crystal & symmetry & theory & volume [Å³/atom] \\
\hline
HfMnP & P-62m & r²SCAN & 14.4 \\
Np2BrCl8 & C2/m & r2SCAN+rVV10 & 32.2 \\
trigonal ZnCdSrSb$_{2}$ & P3m1 & r²SCAN & 29.2 \\
hibonite (Al$_{12}$CaO$_{19}$) & - & r²SCAN & 9.1 \\